When holes in Li4Be3(PO4)3Cl (P-43n) is calculated with r²SCAN+SOC (remark: The holes are so heavy that they may hop rather than move in bands, which the calculation assumes), the peak thermoelectric power factor per relaxation time at room temperature is 11 ×10¹⁰ W/(m K² s), the peak thermoelectric power factor per relaxation time at 600 K is 12 ×10¹⁰ W/(m K² s) and the peak thermoelectric power factor per relaxation time at 900 K is 11 ×10¹⁰ W/(m K² s).

We ran HSE06+SOC on electrons in Tl2PbMo2O8 (R-3m) and found that its peak thermoelectric power factor per relaxation time at room temperature is 7.8 ×10¹⁰ W/(m K² s), its peak thermoelectric power factor per relaxation time at 600 K is 14 ×10¹⁰ W/(m K² s) and its peak thermoelectric power factor per relaxation time at 900 K is 18 ×10¹⁰ W/(m K² s).